Calculated properties

We ran r²SCAN+rVV10 on ZnTe(100) covered by VP(10-10) and found that its shortest interatomic distance across the interface is 2.39 angstrom and its interfacial dipole is -0.579 eV.
When Sr2TiO4(001) covered by Ni3Sn4(001) is calculated with r²SCAN+rVV10, the shortest interatomic distance across the interface is 2.14 angstrom and the interfacial dipole is 2.74 eV.
We ran r²SCAN+rVV10 on Pb2ZrTiO6(100) [perovskite (110)] covered by LaScO3(100) and found that its shortest interatomic distance across the interface is 1.98 angstrom.
When BiGaO3(100) covered by Cu(100) is calculated with r²SCAN+rVV10, the shortest interatomic distance across the interface is 1.92 angstrom and the interfacial dipole is 0.641 eV.
When ZnSnP2(110) covered by ZrTe(10-10) is calculated with r²SCAN+rVV10, the shortest interatomic distance across the interface is 2.76 angstrom and the interfacial dipole is 0.04 eV.
When Li3Sb(110) covered by Ti3AlC2(0001), coincidence cell 2 is calculated with r²SCAN+rVV10, the shortest interatomic distance across the interface is 2.83 angstrom and the interfacial dipole is 1.45 eV.
We ran r²SCAN+rVV10 on Sb2TeSe2(0001) covered by Cr2AlC(0001) and found that its shortest interatomic distance across the interface is 2.57 angstrom.
When ZrOS(100) covered by MoN(10-10) is calculated with r²SCAN+rVV10, the shortest interatomic distance across the interface is 2.08 angstrom.